Simulation summary

According to PBEsol+DMFT, La2CoNiSe6 [R-3] has a Sommerfeld constant of 24.89 mJ/(mol K²).
At the PET-OMAD-S (machine-learned potential) level, Ba2SrO3 [P-3m1] shows an absolute entropy at 298.15 K of 207.84 J/(mol K).
At the DFT-r2SCAN level, HfTiV₂Ge₂ (hafnium titanium vanadium germanide) [I4mm, tetragonal] shows an energy above the hull (EAH) of 17 meV/atom, a cohesive energy (E_coh) of 5.34 eV per atom, a total density of states (TDOS) at EF of 0.38 per eV per atom, a bare electronic specific heat coefficient γ of 5.46 mJ/(mol K²), a density of 8.24 g/cc and an E_form (SOC) of -0.648 eV per atom.
According to PBEsol+DMFT, Zr₂VN (zirconium vanadium nitride) [Immm, orthorhombic] has a Sommerfeld constant of 13.104 mJ/(mol K²).
According to DFT-r2SCAN, BaSrAgGe (barium strontium silver germanide) [F-43m, cubic] has an energy above the hull (EAH) of 120 meV/atom, a cohesive energy (E_coh) of 3.06 eV per atom, a total density of states (TDOS) at EF of 0.70 per eV per atom, a bare electronic specific heat coefficient γ of 6.64 mJ/(mol K²) and a density of 5.43 g/cc.
At the r²SCAN, harmonic, at constant volume level, LaTh3N4 [Cmmm] (element: Th) shows a CV(298 K) from r2SCAN harmonic phonons of 179.2 J/(mol K).
At the DFT-r2SCAN level, intermetallic Ba₂Rh₂Zn [Immm, orthorhombic] shows an energy above the hull (EAH) of 18 meV/atom, a cohesive energy (E_coh) of 3.60 eV per atom, a total density of states (TDOS) at EF of 0.37 per eV per atom, a bare electronic specific heat coefficient γ of 4.35 mJ/(mol K²) and a density of 7.35 g/cc.
At the PBEsol+DMFT level, intermetallic Co₃Zn₄ [R-3m, rhombohedral] (same cell size and shape as Ir₃Zn₄) (remark: doubtful: a control may not isolate what it is meant to, or may not be quite as described) shows a Sommerfeld constant of 51.898 mJ/(mol K²).
At the DFT-r2SCAN level, intermetallic La₃Ni₂Al₂ [Pbcm, orthorhombic] shows an energy above the hull (EAH) of 40 meV/atom, a cohesive energy (E_coh) of 4.46 eV per atom, a total density of states (TDOS) at EF of 0.76 per eV per atom, a bare electronic specific heat coefficient γ of 12.53 mJ/(mol K²) and a density of 6.05 g/cc.
At the PBEsol+DMFT level, TiNbC (titanium niobium carbide) [P-3m1, trigonal] (P-3m1-type order, 12% pairs of dissimilar atoms) shows a Sommerfeld constant of 4.905 mJ/(mol K²).
According to DFT-r2SCAN, Sr₂Zn₃Si (strontium zinc silicide) [Fmmm, orthorhombic] has an energy above the hull (EAH) of 34 meV/atom, a cohesive energy (E_coh) of 2.46 eV per atom, a total density of states (TDOS) at EF of 0.39 per eV per atom, a bare electronic specific heat coefficient γ of 5.52 mJ/(mol K²) and a density of 4.53 g/cc.
According to DFT-r2SCAN, PbFCl-type NdSeF has a constant-volume heat capacity at 50 K of 19.8 J/(mol K), a constant-volume heat capacity at 100 K of 46.2 J/(mol K), a constant-volume heat capacity at 200 K of 64.8 J/(mol K), a constant-volume heat capacity at 298 K of 69.9 J/(mol K), a constant-volume heat capacity at 600 K of 73.5 J/(mol K) and a constant-volume heat capacity at 1000 K of 74.4 J/(mol K).
At the DFT-r2SCAN level, intermetallic Y₄Ag₂AuGa [R-3m, rhombohedral] shows an energy above the hull (EAH) of 21 meV/atom, a cohesive energy (E_coh) of 4.13 eV per atom, a total density of states (TDOS) at EF of 0.64 per eV per atom, a bare electronic specific heat coefficient γ of 12.08 mJ/(mol K²), a density of 7.44 g/cc and an E_form (SOC) of -0.581 eV per atom.
According to DFT-r2SCAN, intermetallic Ba₄Sr₂Ca₅ [Pbam, orthorhombic] has an energy above the hull (EAH) of 30 meV/atom, a cohesive energy (E_coh) of 2.00 eV per atom, a total density of states (TDOS) at EF of 0.84 per eV per atom, a bare electronic specific heat coefficient γ of 21.9 mJ/(mol K²) and a density of 2.58 g/cc.
At the DFT-r2SCAN level, intermetallic Mg₂AgZnGa [P2₁/m, monoclinic] shows an energy above the hull (EAH) of 59 meV/atom, a cohesive energy (E_coh) of 2.24 eV per atom, a total density of states (TDOS) at EF of 0.26 per eV per atom, a bare electronic specific heat coefficient γ of 3.05 mJ/(mol K²) and a density of 5.36 g/cc.
According to DFT-r2SCAN, Hf2In [I4/mmm] has an energy above the hull (EAH) of 0.0 meV/atom, a cohesive energy (E_coh) of 5.26 eV per atom, a total density of states (TDOS) at EF of 0.40 per eV per atom, a bare electronic specific heat coefficient γ of 2.82 mJ/(mol K²), a density of 11.93 g/cc and an E_form (SOC) of -0.226 eV per atom.
According to PBEsol+DMFT at 600 K with a fixed double counting, ScTi₃N₄ (scandium titanium nitride) [Cmmm, orthorhombic] has a smaller of the magnetic-ion shares of the valence and conduction band edge states in DMFT, taken as 0 when no gap exists or a wide band sets it of 0.00 % and an electronic heat capacity coefficient by DMFT of 8.96 mJ/(mol K²).
At the r²SCAN, harmonic, at constant volume level, La₄CuSb₄ (lanthanum copper antimonide) [I-42m, tetragonal] shows a CV(298 K) from r2SCAN harmonic phonons of 218.7 J/(mol K).
At the DFT-r2SCAN level, FePdOTe [P4/nmm, tetragonal] shows a S_vib(50 K) of 19.2 J/(mol K), a S_vib(100 K) of 51.2 J/(mol K), a S_vib(200 K) of 101.2 J/(mol K), a S_vib(298 K) of 136.0 J/(mol K), a S_vib(600 K) of 202.0 J/(mol K) and a S_vib(1000 K) of 252.4 J/(mol K).
According to DFT-r2SCAN, La₂RhCuGe₂ (lanthanum rhodium copper germanide) [P-6m2, hexagonal] has an energy above the hull (EAH) of 38 meV/atom, a cohesive energy (E_coh) of 4.99 eV per atom, a total density of states (TDOS) at EF of 0.81 per eV per atom, a bare electronic specific heat coefficient γ of 11.46 mJ/(mol K²) and a density of 7.29 g/cc.
At the DFT-r2SCAN level, PtInTeO₆ [P4₂nm, tetragonal] shows an energy above the hull (EAH) of 115 meV/atom, a cohesive energy (E_coh) of 4.11 eV per atom, a total density of states (TDOS) at EF of 0.17 per eV per atom, a bare electronic specific heat coefficient γ of 3.51 mJ/(mol K²), a density of 8.05 g/cc and an E_form (SOC) of -1.067 eV per atom.
According to r²SCAN+rVV10, Zr₃TaS₈ (zirconium tantalum sulfide) [R-3m, rhombohedral] has an energy above the hull (EAH) of 38 meV/atom, a cohesive energy (E_coh) of 5.85 eV per atom, a total density of states (TDOS) at EF of 0.33 per eV per atom, a bare electronic specific heat coefficient γ of 9.2 mJ/(mol K²), a density of 4.42 g/cc and an E_form (SOC) of -1.611 eV per atom.
At the DFT-r2SCAN level, Sc2Ni3 [Immm] shows an energy above the hull (EAH) of 56 meV/atom, a cohesive energy (E_coh) of 4.83 eV per atom, a total density of states (TDOS) at EF of 1.08 per eV per atom, a bare electronic specific heat coefficient γ of 12.75 mJ/(mol K²) and a density of 5.93 g/cc.
At the r²SCAN+rVV10 level, K2CuNbS4 [Fddd] shows a constant-volume heat capacity at 50 K of 68.8 J/(mol K), a constant-volume heat capacity at 100 K of 123.2 J/(mol K), a constant-volume heat capacity at 200 K of 167.2 J/(mol K), a constant-volume heat capacity at 298 K of 182.4 J/(mol K), a constant-volume heat capacity at 600 K of 195.2 J/(mol K) and a constant-volume heat capacity at 1000 K of 197.6 J/(mol K).